When ordered Pb2SnSe2.5Te0.5 (P3m1, #156) ([1-100], [11-20] shear strain component = +2.4%) is calculated with DFT-r2SCAN (remark: doubtful: so small a gap may close between the k-points), the theoretical band gap is 0.04 eV. We ran DFT-HSE06 on Ga substituting for W in hP12-WB2 (P63/mmc) (1 in 16) and found that its substitution energy is 3.12 eV. When Bi substituting for Zn in ZnN6 (C2) (1 in 6) is calculated with DFT-r2SCAN, the net spin moment of the cell is 1 μB and the largest spin moment on one atom is 0.222 μB. We ran r2SCAN with HSE06 band edges on the vanadium self-interstitial in ScVO2(SeO3)2 (P2_1/c, #14) (at the defect's most favorable μ limit) and found that its formation energy with Fermi level at valence band top (charge +5) is -3.14 eV, its formation energy with Fermi level at valence band top (charge +4) is -2.62 eV, its formation energy with Fermi level at valence band top (charge +3) is -1.51 eV, its formation energy with Fermi level at valence band top (charge +2) is -0.28 eV, its formation energy with Fermi level at valence band top (charge +1) is 2.25 eV and its formation energy with Fermi level at valence band top (charge 0) is 4.87 eV. We ran r2SCAN+rVV10 on AlNSBr3 (P21/c) and found that its bulk over shear modulus is 1.75, its longitudinal sound speed is 2.73 km/s, its transverse sound speed is 1.55 km/s, its mean sound speed is 1.73 km/s, its Debye temperature is 172 K and its minimum lattice thermal conductivity is 0.36 W/(m K). When electrons in the conduction band of CaPdF4 (I4/mcm, #140) is calculated with HSE06 + SOC, the Seebeck coefficient at 900 K (doping 1e+18 per cm³) is -802 μV/K, the Seebeck coefficient at 900 K (doping 1e+19 per cm³) is -603 μV/K, the Seebeck coefficient at 900 K (doping 1e+20 per cm³) is -405 μV/K and the Seebeck coefficient at 900 K (doping 1e+21 per cm³) is -211 μV/K. We ran r2SCAN with HSE06 band edges on Mo substituting for As (MoAs) in MgZn2(AsO4)2 (P2_1/c, #14) and found that its zero phonon line (hole capture at charge 0) is 3.97 eV, its relaxation energy (hole capture at charge 0) is 1.33 eV, its mean phonon energy (hole capture at charge 0) is 80 meV, its lower bound on the Huang Rhys factor (hole capture at charge 0) is 16.5, its classical barrier to nonradiative capture (hole capture at charge 0) is 1.32 eV and its emission peak if radiative (hole capture at charge 0) is 2.64 eV. We ran DFT-r2SCAN on La2Pd3InGa4 (P-4m2, #115) and found that its absorption of a small sphere in water (400 to 700 nm) is 23 μm²/μm³ and its absorption of a small sphere in water (700 to 1350 nm) is 5.9 μm²/μm³. We ran r2SCAN+rVV10 on Tl3Cr2PaSe6 (C2/m, #12) and found that its states at the Fermi level per eV per atom of its element (Tl 6s) is 0.026, its states at the Fermi level per eV per atom of its element (Tl 6p) is 0.26, its states at the Fermi level per eV per atom of its element (Cr 3d) is 0.86, its states at the Fermi level per eV per atom of its element (Pa 6d) is 0.11, its states at the Fermi level per eV per atom of its element (Pa 5f) is 1.87 and its states at the Fermi level per eV per atom of its element (Se 4p) is 0.15. When a-HfAlOx (Hf:Al = 92:8) is calculated with r2SCAN+rVV10 (remark: a learned potential made the glass), the density is 9.11 g/cm³. When BaLaAgTe2S (Cmcm) (at 300 K) is calculated with r2SCAN+rVV10, the lattice thermal conductivity within one 100 nm grain (a) is 1.7 W/(m K), the lattice thermal conductivity within one 100 nm grain (b) is 1.0 W/(m K) and the lattice thermal conductivity within one 100 nm grain (c) is 1.5 W/(m K). When the neutral Ba self-interstitial (Ba(i)) in K2BaTa3O9 (P-3m1, #164) (30-site supercell, all Δμ = 0 relative to the elemental phases) is calculated with rVV10 (remark: doubtful: it includes the strain energy of another functional's geometry), the defect formation energy is 5.48 eV. When Cu2ZnO3 (I-4m2, #119) is calculated with r2SCAN+U, the net moment is 0.00 μB/atom. When In(TeO3)Br (P2_1/c, #14) is calculated with r2SCAN+rVV10, the elastic constant (C11) is 52.0 GPa, the elastic constant (C12) is 7.5 GPa, the elastic constant (C13) is 25.4 GPa, the elastic constant (C22) is 131 GPa, the elastic constant (C23) is 20.8 GPa and the elastic constant (C33) is 131 GPa. When Sc8P3Te3S (R-3m) is calculated with DFT-r2SCAN, the energy of formation is -1.50 eV/atom. When N substituting for O (NO) in Ca5Ge3O11 (P-1, #2) (lattice site 2i, frac. coords [0.37, 0.34, 0.42]) is calculated with r2SCAN with HSE06 band edges, the transition level above valence band (+1/0) is 0.01 eV, the transition level below conduction band (+1/0) is 5.18 eV, the transition level above valence band (0/-1) is 1.60 eV and the transition level below conduction band (0/-1) is 3.59 eV.